First-principles data

At the r2SCAN+SOC level, Y₃PtZn₂ [P3̄m1] shows a conventional cell volume of 131.4 Å³ and a number of atoms in the cell of 6.

At the r2SCAN+rVV10 level, Mo₃Rh₂Cu₃ [R32] shows a conventional cell volume (hexagonal axes, Z = 3) of 329.6 Å³ and a volume per atom of 13.73 Å³.

At the r2SCAN level, Ta₁₁TcGe₂₄ [C2] shows a conventional cell volume of 1164 Å³ and a number of atoms in the cell of 72.

At the PET-OMAD-S (machine-learned potential) level, LaPdGa [P-6m2] (remark: doubtful: it relaxed to a cell whose proportions differ from the given one's by over 8%) shows a conventional cell volume of 64.99 Å³, a number of formula units Z of 1 and a volume per atom of 21.66 Å³.

According to r2SCAN, Sn2TeSe [P-6m2] has a conventional cell volume of 121.3 Å³ and a number of atoms in the cell of 4.

According to r2SCAN, CdHgTe₂ [Pmc2₁] has a conventional cell volume of 283.6 Å³ and a number of formula units Z of 2.

According to SevenNet-l3i5 (machine-learned potential), PdCu₅Sn₂ [Pmm2] has a conventional cell volume (Z = 1) of 118.3 Å³.

At the PET-OMat-S (machine-learned potential) level, Mg₃Zn₅S₅Te₃ [P3m1] shows a conventional cell volume of 397.0 Å³, a number of formula units Z of 1 and a volume per atom of 24.81 Å³.

According to PET-OMat-S (machine-learned potential), CeFeCoGe₂ [I4̄m2] has a conventional cell volume of 165.1 Å³, a number of atoms in the cell of 10 and a volume per atom of 16.51 Å³.

At the HSE06+D3 level, CuAlSiSe₄ [I4̄] shows a conventional cell volume of 309.5 Å³ and a number of formula units Z of 2.

According to GFN1-xTB (tight binding), ZrSe₂ (zirconium diselenide) [P3̄m1] (remark: doubtful: it relaxed to a cell whose proportions differ from the given one's by over 8%) has a conventional cell volume of 73.32 Å³, a number of atoms in the cell of 3 and a volume per atom of 24.44 Å³.

According to LDA, coloradoite (mercury telluride) has a conventional cell volume (8 atoms) of 266.4 Å³ and a volume per atom of 33.30 Å³.